DFT results

| formula | space group | case | method | result |
|---|---|---|---|---|
| BaBi5 | Immm | - | r2SCAN+rVV10 | states at Fermi level with spin-orbit coupling 0.54 per eV per atom |
| trigonal W₂MoSe₂S₄ | #156 | - | r2SCAN and r2SCAN+rVV10 | largest Pockels coefficient 0.69 pm/V; largest n3r 7.92 pm/V; largest n3r over the permittivity along the field 1.55 pm/V |
| orthorhombic Sr₂Cu₃Au | #69 | - | r²SCAN | reflectance (450 nm) 49 %; reflectance (550 nm) 49 %; reflectance (633 nm) 52 %; reflectance (650 nm) 53 % |
| orthorhombic BeGeN₂ | #33 | (010) surface, 11.8 Å thick | GGA-PBEsol | surface electron affinity 3.52 eV |